DFT results

According to LDA, L12 CrPt3 in Pm-3m has a cell volume (Z = 1) of 56.30 Å³ and a volume per atom of 14.07 Å³.

At the r2SCAN level, Ca4N2ClI in R-3m shows a unit cell volume (hexagonal axes) of 502.7 Å³ and a number of atoms in the cell of 24.

According to HISS, InGaMgSe$_{4}$ in R3m, rhombohedral has a cell volume (hexagonal axes) of 535.2 Å³ and a number of formula units Z of 3.

At the HSE06 level, elpasolite Rb$_{2}$NaCrF$_{6}$ shows a volume of the unit cell of 609.2 Å³ and a number of formula units Z of 4.

According to vdW-DF3-opt2, CsSrInI$_{6}$ in P312, trigonal (remark: doubtful: it relaxed to a cell whose proportions differ from the given one's by over 8%) has a volume of the unit cell of 446.6 Å³ and a number of formula units Z of 1.

According to r2SCAN, Tl$_{2}$Cu$_{5}$Cm$_{3}$S$_{8}$ in Cm, monoclinic has a unit cell volume of 760.7 Å³, a number of atoms in the cell of 36 and a volume per atom of 21.13 Å³.

According to r2SCAN, Y$_{5}$Mn$_{2}$C$_{7}$ in Cmmm, orthorhombic has a cell volume V (Z = 2) of 397.3 Å³.

According to CHGNet 0.3.0 (machine-learned potential), SiC (silicon carbide) in P3m1, trigonal has a volume of the conventional unit cell of 105.0 Å³ and a number of formula units Z of 5.

According to HSE06, NaInS$_{2}$ in I-42d, tetragonal has a unit cell volume of 429.9 Å³ and a number of formula units Z of 4.

At the MS-PBEl level, ScSe (scandium monoselenide) in P6$_{3}$/mmc, hexagonal shows a unit cell volume (Z = 4) of 166.0 Å³ and a volume per atom of 20.75 Å³.

At the PBEsol level, MgCdTe$_{2}$ in I-42d, tetragonal shows a volume of the unit cell of 540.7 Å³ and a number of formula units Z of 4.

According to MACE-MPA-0 (machine-learned potential), orthorhombic palladium monosilicide has a cell volume (8 atoms) of 117.7 Å³.

At the N12 level, B4NP2As in Cm shows a cell volume V of 163.7 Å³ and a number of formula units Z of 2.

According to SevenNet-0 (machine-learned potential), V$_{3}$Ru$_{2}$Fe$_{2}$ in R-3m, rhombohedral has a unit-cell volume (hexagonal axes) of 263.4 Å³ and a number of formula units Z of 3.

According to r2SCAN, CrTh$_{2}$N$_{3}$ in Immm, orthorhombic has a unit cell volume (Z = 2) of 175.7 Å³ and a volume per atom of 14.64 Å³.

According to r2SCAN+rVV10, Sr2Sn(OH)8 in P21/c has a unit cell volume (Z = 2) of 378.5 Å³.